First-principles data

Sr2In7 in P-3m1 / r2SCAN meta-GGA / mean Sr Bader volume 21.8 Å³ / mean In Bader volume 30.2 Å³
AgAlSe2 in #115, T/K = 300 / r2SCAN+rVV10 / median group velocity of heat-carrying phonons along the direction of lowest thermal conductivity 1.2 km/s / median relaxation time of heat-carrying phonons along the lowest-κ direction 3.4 ps
Sn(OH)Cl3·3H2O in P21/c / r2SCAN+rVV10 / calculated direct band gap 3.98 eV / calculated E_g (with SOC) 3.95 eV
CsNdNb2O7 in #26 / HSEsol (remark: 4f levels left out) / calculated direct band gap 4.11 eV
LiBaP in #194 / r2SCAN+rVV10 / C11 88.6 GPa / C12 19.0 GPa / C13 25.7 GPa / C33 71.6 GPa / C44 33.7 GPa
BaCoV2O8 in #147, T/K = 600 / r2SCAN+U / frequency at which the normalised accumulated lattice thermal conductivity reaches 50% 62 cm^-1 / frequency at which the normalised accumulated lattice thermal conductivity reaches 90% 430 cm^-1
Zn4(P2S6)3 in #12, T/K = 300 / r2SCAN+rVV10 / median group velocity of heat-carrying phonons along the direction of lowest thermal conductivity 1.2 km/s / median relaxation time of heat-carrying phonons along the lowest-κ direction 16 ps
Ca10Cr6BO26(01-1) slab in #2 / r2SCAN meta-GGA (remark: perhaps lowered by a distortion) / surface energy 0.6 J m-2
Sn4BiSbTe2 in #10 / r2SCAN+rVV10 / mean net atomic charge of Sn from Bader analysis 0.48 e / mean net atomic charge of Bi from Bader analysis -0.32 e / mean net atomic charge of Sb from Bader analysis -0.48 e / mean net atomic charge of Te from Bader analysis -0.56 e
BaMg2Bi2 in #164, positive charge carriers (holes) / HSE06 + spin-orbit coupling / S (900 K, doping 1e+18 cm⁻³) 70 μV K⁻¹ / S (900 K, doping 1e+19 cm⁻³) 300 μV K⁻¹ / S (900 K, doping 1e+20 cm⁻³) 161 μV K⁻¹
P3_121 Te (10-10)/Fm-3m LaP (100) junction / r2SCAN+rVV10 with HSE06 band edges / VBM of the film relative to the substrate 0.31 eV / CBM of the film relative to the substrate 0.65 eV
PbHfTi2O8 in #15 / G0W0@r2SCAN (with r2SCAN's spin-orbit coupling added) / calculated direct bandgap E_g,dir (G0W0 with SOC) 3.74 eV / calculated energy of the minimum direct gap above E_g in G₀W₀ with SO coupling 0.04 eV